crystal	symmetry	case	functional	remark	result
FeC6H2O4N2·2H2O	P-1	-	r2SCAN+rVV10	-	rms displacement of Fe along the a axis at 298 K 0.132 Å; rms displacement u$_{rms}$ of Fe along [010] at T = 298 K 0.118 Å; u$_{rms}$ of Fe along c at 298 K 0.090 Å; rms displacement of C along the a axis at 298 K 0.122 Å; rms displacement u$_{rms}$ of C along [010] at T = 298 K 0.107 Å; u$_{rms}$ of C along c at 298 K 0.092 Å
Y6RhSb2	P-62m	-	r2SCAN+rVV10	-	net magnetization 0.39 Bohr magnetons per atom
Cu4 S3 Se1	Pmn2$_1$	-	DFT (r2SCAN)	-	copper 3d occupation number per atom 9.5; occupied Cu 3d band center relative to the Fermi level -2.70 eV; selenium 4p occupation number per atom 4.7; occupied Se 4p band center relative to the Fermi level -3.06 eV; sulfur 3p occupation number per atom 4.8; occupied S 3p band center relative to the Fermi level -3.55 eV
Fe1 Pt2 Zn1	P4/mmm	-	DFT (r2SCAN)	-	magnetic moment on the iron atom 3.35 Bohr magnetons; magnetic moment on the platinum atom 0.25 Bohr magnetons
In1 Mg2 N4 P1	Pmn2$_1$	$\mathrm{C_{N}}$, on the 2a site, fractional coordinates 0, 0.39, 0.08	hybrid DFT (HSE06)	-	(+/0) defect level above the top of the valence band 0.60 eV; (+/0) defect level below the bottom of the conduction band 2.62 eV; (0/-) defect level above the top of the valence band 1.89 eV; (0/-) defect level below the bottom of the conduction band 1.33 eV
Ba4 O10 Sn3	I4/mmm	$\mathrm{v_{O}}$, Wyckoff 4e, fractional coordinates (0, 0, 0.07), defect formation energy minimized over allowed chemical potentials	r2SCAN with HSE06 band edges	-	E$_{form}$ at the VBM (q = +2) -3.84 eV
chalcopyrite BeSiSb$_2$	-	-	HSE06+D3	-	net magnetization 0.00 Bohr magnetons per atom
Zr3Ta2Ge3	P63/mcm	-	DFT (r2SCAN)	-	mean Bader effective charge Q$_B$ of Zr 1.23 e; mean Bader effective charge Q$_B$ of Ta 0.57 e; mean Bader effective charge Q$_B$ of Ge -1.61 e
N2 Sn2 Sr3	I4/mmm	-	DFT (r2SCAN)	-	stiffness matrix element C$_{11}$ 87.6 GPa; stiffness matrix element C$_{12}$ 30.5 GPa; stiffness matrix element C$_{13}$ 32.8 GPa; stiffness matrix element C$_{33}$ 128 GPa; stiffness matrix element C$_{44}$ 38.7 GPa; stiffness matrix element C$_{66}$ 40.8 GPa
Ag6SnBi	P-6m2	-	DFT (r2SCAN)	-	Im ε$_{inter}$ at ħω = 3 eV 8.7; Im ε$_{inter}$ at ħω = 5 eV 4.3
NaAlTe2	I-42d	-	DFT (r2SCAN)	-	frequency of the lowest Γ-point optical mode (negative values denote imaginary frequencies) 40.31 cm-1
Cd3 S3 Te1 Zn1	P3m1	-	DFT (PBEsol)	-	ΔE$_f$ -0.55 eV atom⁻¹
Rh2 Ti3 Zr1	P4mm	-	DFT (r2SCAN)	-	zirconium 4d occupation number per atom 3.2; occupied Zr 4d band center relative to the Fermi level -1.83 eV; titanium 3d occupation number per atom 2.8; occupied Ti 3d band center relative to the Fermi level -1.67 eV; rhodium 4d occupation number per atom 8.3; occupied Rh 4d band center relative to the Fermi level -3.33 eV
Ta1 V10 Zr1	C2/m	-	MS1	doubtful: it includes the strain energy of another functional's geometry	ΔE$_f$ 0.09 eV atom⁻¹
Cl4 K1 Tl1 Zn1	P2$_1$/m	-	r2SCAN+rVV10 shifted to the HSE06 gap	-	direct absorption onset at α = 1 μm⁻¹ 5.52 eV; theoretical absorption threshold measured from the band-gap energy 0.17 eV; direct absorption onset at α = 10 μm⁻¹ 5.75 eV; direct absorption coefficient at 589 nm 0.00 per μm; photovoltaic efficiency limit of a 0.5 μm film from direct optical transitions 0.0 %
La7 Sn3	C2/m	-	DFT (r2SCAN)	-	bulk resistivity times mean free path along the axis where the product is largest 37.5 ×10⁻¹⁶ Ω m²
PtGe2	Fm-3m	on the lattice of PtSn2	DFT (PBEsol)	-	DOS within ~0.2 eV of E$_F$ 0.535 states/eV per atom; orientationally averaged unscreened plasma frequency 5.972 eV; directionally averaged resistivity–mean free path product 11.23 10⁻¹⁶ Ω m²
Mg(OH)$_2$/WS$_2$ bilayer	-	-	r2SCAN+rVV10 with HSE06 band edges	-	barrier height for electrons going from WS$_2$ to Mg(OH)$_2$ 2.83 eV
Al3 Fe1 Na4 O8	P1	-	r2SCAN+U	-	electron mass 3° off the [1$\bar{1}$0] direction 37 m₀
Ca1 Ce1 Se4 Tl2	P2/m	-	r2SCAN+rVV10	-	energy above hull (E$_{hull}$) 23 meV/atom; cohesive energy 4.21 eV atom⁻¹; ρ$_{calc}$ 6.41 g/cm³; ΔE$_f$ with SOC -1.419 eV atom⁻¹
Ra2Ag5CmS6	C2/m	-	hybrid DFT (HSE06)	-	theoretical band-gap energy 2.25 eV
Ga1 H2 K1	Cmcm	-	DFT (r2SCAN)	-	energy above hull (E$_{hull}$) 0.0 meV/atom; cohesive energy 2.40 eV atom⁻¹; ρ$_{calc}$ 2.56 g/cm³
Ru1 Sb32 Sn16 Zn15	P$\bar{4}$	-	DFT (PBEsol)	-	ρ$_{calc}$ 5.76 g/cm³; formation energy with respect to competing phases 40 meV/atom; DOS at the Fermi level 0.09 per eV per atom
Péligot's salt (KCrO$_3$Cl)	-	-	DFT (r2SCAN)	-	avg. on-site spring constant k of K 30 N/m; avg. on-site spring constant k of Cr 953 N/m; avg. on-site spring constant k of Cl 96 N/m; avg. on-site spring constant k of O 286 N/m
Mg3 Mn2 Y4	P2/m	-	DFT (r2SCAN)	-	volume scaling exponent of the magnetic moment 0.41; bulk modulus 42.9 GPa
Br8 Cu2 K1 Tc1	P$\bar{1}$	-	r2SCAN+U+rVV10	-	principal EFG component V$_{zz}$ at the K site -1.83 ×10²¹ V/m²; η of the EFG at K 0.10; magnitude of e²qQ/h at the K site 2.67 MHz; max. NQR freq. (K) 1.34 MHz; principal EFG component V$_{zz}$ at the Cu site -5.56 ×10²¹ V/m²; η of the EFG at Cu 0.77
O4 Rb1	Cmce	-	hybrid DFT (HSE06)	-	theoretical band-gap energy 0.00 eV
Co2 In2 Sr1	I4/mmm	-	DFT (PBEsol)	-	DOS within ~0.2 eV of E$_F$ 0.852 states/eV per atom; modulus of rigidity (Hill average) 35.17 GPa; Hill Young's modulus E$_H$ 92.67 GPa; elastic stiffness c11 132.0 GPa; elastic stiffness c12 46.35 GPa; elastic stiffness c13 69.53 GPa
Ni2Ge on Ge(111)	-	-	r2SCAN with HSE06 band edges	-	Schottky barrier height for electrons 0.527 eV; Schottky barrier height for holes 0.126 eV
Ga1 S1 Ti2	R3m	-	DFT (r2SCAN)	-	frequency of the lowest Γ-point optical mode (negative values denote imaginary frequencies) 114.1 cm-1
Cl2 I2 Mg1 Rb2	I4/mmm	(100) surface, 10.2 Å thick film	hybrid DFT (HSE06)	-	valence band maximum below the vacuum level 6.09 eV
amorphous GeO$_2$–4H-SiC interface	-	-	dielectric-dependent PBE0	a learned potential made the glass	theoretical insulator band gap 6.64 eV